PBEsol+DMFT at 600 K with a fixed double counting, paramagnetic gives CoMn3HfSc (Cm, No. 8) (double counting: fixed, bands: pbesol, kelvin: 600) an E_g (DMFT, paramagnetic) of 0.0 eV, a DFT+DMFT mass enhancement factor of 2.74, an electronic specific heat coefficient γ per formula unit from dynamical mean-field theory of 92.1 mJ/(mol K²), a long-lived local magnetic moment (DMFT) of 1.67 μB and a DMFT instantaneous local magnetic moment of 2.59 μB.